Computed values

| Compound | Symmetry | Functional | Result |
|---|---|---|---|
| NaNi(CO3)2 | R-3, #148 | r2SCAN+U | shortest C–O bond length 1.28 Å; shortest Ni–O bond length 2.02 Å; shortest Na–O bond length 2.36 Å |
| Y3PtIn3Sn2 | P-62m, #189 | r²SCAN | shortest Pt–In bond length 2.84 Å; shortest In–Sn bond length 2.97 Å; shortest Y–Pt bond length 2.97 Å |
| C12H10Br2Se2 | P2_1, #4 | r2SCAN+rVV10 | shortest C–H bond length 1.08 Å; shortest C–C distance 1.39 Å; shortest C–Se bond length 1.92 Å; shortest Se–Br bond length 2.43 Å |
| C2H6N8O3 | P-1, #2 | r2SCAN+rVV10 | shortest H–N bond length 1.01 Å; shortest O–N bond length 1.22 Å; shortest N–N distance 1.32 Å; shortest C–N bond length 1.33 Å |
| LaY2ScO | P4/mmm, #123 | r²SCAN | shortest Y–O bond length 2.40 Å; shortest La–O bond length 2.66 Å; shortest La–Sc bond length 3.40 Å |
| Gd2Zn2SbAsO2 | P4mm, #99 | r²SCAN | shortest Gd–O bond length 2.29 Å; shortest Zn–As bond length 2.56 Å; shortest Zn–Sb bond length 2.69 Å |
| K2NaYCl6 | P2_1/c, #14 | r2SCAN+rVV10 | shortest Y–Cl bond length 2.62 Å; shortest Na–Cl bond length 2.73 Å; shortest K–Cl bond length 3.10 Å |
| Ti6TaIn | R-3m, #166 | r²SCAN | shortest Ti–Ti distance 2.73 Å; shortest Ti–Ta bond length 2.76 Å; shortest Ti–In bond length 2.91 Å |
| CoPdSe4 | P2/m | r2SCAN+rVV10 | shortest Co–Se bond length 2.36 Å; shortest Pd–Se bond length 2.49 Å |
| Cs2AgNbS4 | Fddd, #70 | r2SCAN+rVV10 | shortest Nb–S bond length 2.30 Å; shortest Ag–S bond length 2.53 Å; shortest Cs–S bond length 3.53 Å |
| ordered Ba1.5Ca0.5GeO4 | P-3m1, #164 | r²SCAN | shortest Ge–O bond length 1.72 Å; shortest Ca–O bond length 2.29 Å; shortest Ba–O bond length 2.43 Å |
| SrMg2Bi2 | P-3m1, #164 | r2SCAN+rVV10 | shortest Mg–Bi bond length 2.93 Å; shortest Sr–Bi bond length 3.42 Å |
| Y3Sb2As | P-3m1, #164 | r2SCAN+rVV10 | shortest Y–As bond length 2.94 Å; shortest Y–Sb bond length 3.07 Å |
| ordered KMgSb0.5As0.5 | P4mm, #99 | r2SCAN+rVV10 | shortest Mg–As bond length 2.75 Å; shortest Mg–Sb bond length 2.87 Å; shortest K–As bond length 3.53 Å; shortest K–Sb bond length 3.54 Å |
| ZnCr2(SeO3)4 | Pc, #7 | r2SCAN+U | shortest Se–O bond length 1.66 Å; shortest Cr–O bond length 1.95 Å; shortest Zn–O bond length 1.98 Å |
| C21H17N | P-1, #2 | r2SCAN+rVV10 | shortest C–H bond length 1.08 Å; shortest C–N bond length 1.28 Å; shortest C–C distance 1.38 Å |